[HSE06 hybrid DFT] monoclinic HfO2 in P21/c, La on Hf's site next to interstitial F: net spin moment at charge -2 = 0 Bohr magnetons
[HSE06 hybrid DFT] corundum (aluminum(III) oxide), C_Al–Va_O pair (remark: C_Al–v_O(+3) may not be converged; C_Al–v_O can rearrange into a lower defect): net spin moment at charge +3 = 0 Bohr magnetons
[HSE06 hybrid DFT] anatase titanium(IV) oxide, N_O–Y_Ti pair (remark: N_O–Y_Ti(+4) has rearranged away from the named sites; N_O–Y_Ti(+4) may not be converged; the host may rearrange around N_O–Y_Ti(+4)): net spin moment at charge +4 = 0 Bohr magnetons
[HSE06 hybrid DFT] hexagonal La2O3 in P-3m1, La vacancy (remark: the host may rearrange around v_La(-1)): net spin moment at charge -1 = 0 Bohr magnetons
[HSE06 hybrid DFT] quartz (silicon(IV) oxide) in P3_221, Va_O–Va_Si pair: net spin moment at charge 0 = 0 Bohr magnetons, net spin moment at charge -1 = 1 Bohr magnetons
[HSE06 hybrid DFT] bixbyite In2O3 in Ia-3, C on O's site next to W on In's site (remark: C_O–W_In(+5) has rearranged away from the named sites; the host may rearrange around C_O–W_In(+5); C_O–W_In(+5) may not be converged; a level of C_O–W_In may be missing): net spin moment at charge +5 = 0 Bohr magnetons
[HSE06 hybrid DFT] beta-gallium sesquioxide in C2/m, Ca_Ga–Ge_Ga pair: net spin moment at charge +1 = 1 Bohr magnetons, net spin moment at charge 0 = 0 Bohr magnetons
[HSE06 hybrid DFT] diamond cubic Si in Fd-3m, B on Si's site: net spin moment at charge -1 = 0 Bohr magnetons
[HSE06 hybrid DFT] gallium monoarsenide (GaAs), N_As–Sn_Ga pair: net spin moment at charge +1 = 0 Bohr magnetons, net spin moment at charge 0 = 1 Bohr magnetons, net spin moment at charge -1 = 0 Bohr magnetons
[HSE06 hybrid DFT] zinc monoxide (ZnO), In_Zn–Sn_Zn pair: net spin moment at charge +3 = 0 Bohr magnetons, net spin moment at charge +2 = 1 Bohr magnetons, net spin moment at charge +1 = 0 Bohr magnetons
[HSE06 hybrid DFT] gallium mononitride (GaN), As_N–F_N pair: net spin moment at charge +2 = 0 Bohr magnetons, net spin moment at charge 0 = 0 Bohr magnetons
[HSE06 hybrid DFT] magnesium monoxide (MgO), N_O–Va_Mg pair (remark: N_O–v_Mg(+3) can rearrange into a lower defect; N_O–v_Mg can rearrange into a lower defect): net spin moment at charge +3 = 0 Bohr magnetons